When Ba2ThHfO6 in R-3 is calculated with r2SCAN meta-GGA, the ρ_calc is 7.90 g/cm^3 and the cohesive energy (E_coh) is 6.96 eV atom⁻¹.
When TiPd2Pt in I4/mmm is calculated with r2SCAN meta-GGA, the ρ_calc is 12.71 g/cm^3, the cohesive energy (E_coh) is 5.39 eV atom⁻¹ and the total density of states (TDOS) at E_F is 0.26 per eV per atom.
When Ba2PI in #166 is calculated with BLYP+D3(BJ) (remark: without LO-TO splitting), the highest-frequency Γ mode without LO–TO splitting is 217 cm⁻¹.
When Cs2SnCdI6 in #83 is calculated with DFT (PBE), the volume per atom is 46.2 Å3/atom.
When GaBSb2 in #115 is calculated with PET-OMAD-S (machine-learned potential) (remark: without LO-TO splitting), the highest-frequency Γ mode without LO–TO splitting is 516 cm⁻¹.
When Cu2BiSbTe4 in #11 is calculated with HSE06 hybrid DFT, the calculated E_g (direct) is 1.105 eV.
When the (100) surface of LiBe2PbGe in #129 (7.9 Å film) is calculated with DFT (PBEsol) (remark: doubtful: it includes the strain energy of another functional's geometry), the surface energy is 0.48 J/m2.
When Hg3W7P2S12 in P-6 is calculated with HSE06 hybrid DFT, the calculated direct band gap is 1.82 eV, the ρ_calc is 4.76 g/cm^3 and the decomposition energy (negative if stable) is 29 meV atom⁻¹.
When AuCu3-type YIn3 in #221 is calculated with DFT-LDA, the density of states within about 0.2 eV of the Fermi energy is 0.471 states/eV per atom.
When NaInO2 in R-3m is calculated with DFT (PBEsol), the lowest ω_opt(Γ) (< 0 if imaginary) is 146.6 cm⁻¹, the average κ_L at 300 K is 10.18 W/(m K), the lattice thermal conductivity κ_⊥ (normal to c) at 300 K is 12.91 W/(m K) and the average lattice thermal conductivity of the isotopically pure crystal at 300 K is 10.19 W/(m K).
When RbO3Br in #160 is calculated with r2SCAN meta-GGA, the a-axis length is 6.198 Å, the c lattice constant is 8.061 Å, the ρ_calc is 3.963 g/cm^3, the average nearest-neighbour interatomic distance is 1.950 Å, the shortest center-to-vertex distance in the Rb coordination polyhedron is 3.057 Å and the longest Rb–neighbour distance in the first coordination sphere is 3.140 Å. Experimentally, it has a = 6.218, c = 8.099 Å.
We ran r2SCAN meta-GGA on Ca2RhAu in #225 and found that its ρ_calc is 7.36 g/cm^3, its decomposition energy (negative if stable) is 85 meV atom⁻¹, its cohesive energy (E_coh) is 3.81 eV atom⁻¹ and its total density of states (TDOS) at E_F is 0.33 per eV per atom.
We ran r2SCAN meta-GGA on Ni2Po2F in #166 and found that its volume per atom is 18.6 Å3/atom.
We ran r2SCAN meta-GGA on MnAsTe in #198 and found that its ρ_calc is 6.15 g/cm^3, its cohesive energy (E_coh) is 3.10 eV atom⁻¹ and its total density of states (TDOS) at E_F is 0.29 per eV per atom.
When Na2CoRhO4 in #164 is calculated with r2SCAN+U, the formation energy is -1.43 eV atom⁻¹.
We ran DFT (PBEsol) on the neutral carbon vacancy (VC) in ZrHfCN in #160 (28-atom cell, from the pure elements) (remark: doubtful: it includes the strain energy of another functional's geometry) and found that its energy of formation is 1.83 eV.
When 2H-SnS2 is calculated with PBE+D3(BJ), the calculated E_g (direct) is 1.738 eV. As measured, it has a smallest direct gap of 2.88 eV (CdI2 type, single crystal, forbidden direct transitions, optical absorption).
When TlCl in Fm-3m (on the lattice of CsCl) is calculated with DFT (PBE), the calculated VBM–CBM gap is 2.99 eV. When unstrained TlCl (Pm-3m) is measured, the band gap is 3.22 eV (indirect).
When Ga2AlN3 in #156 (+1% biaxial strain in the (0001) plane) is calculated with DFT (PBEsol), the incompressibility is 181 GPa.
When NiAs-type ScTe in #194 (-2.4% uniaxial strain along [0001]) is calculated with DFT (PBE), the volume per atom is 25.7 Å3/atom.
When an isolated sheet of ordered SnS1.5Se0.5 in #8 (2 layers) is calculated with r2SCAN+D3(BJ)-ATM, the cleavage energy E_cl is 0.23 J/m2.
When ordered NaNbTe0.5S1.5 in #160 is calculated with r2SCAN meta-GGA, the volume per atom is 19.5 Å3/atom.
We ran rSCAN on ordered Na0.5Li0.5Cl in #123 (remark: doubtful: it includes the strain energy of another functional's geometry) and found that its formation energy referenced to the Fm-3m phases of NaCl and LiCl is 35.75 meV atom⁻¹.
We ran DFT (PBEsol) on SnZn2O3 in #139 and found that its formation energy is -1.04 eV atom⁻¹.